DFT results

In experiments on unstrained Fe3C (Pnma), the Sommerfeld coefficient is 6.24 mJ/(mol K²). epsilon-iron carbide (Fe3C) (-2.25% biaxial strain in the (0001) plane, other dimensions held) was studied in PBEsol+DMFT, where its electronic specific heat coefficient equals 36.184 mJ/(mol K²).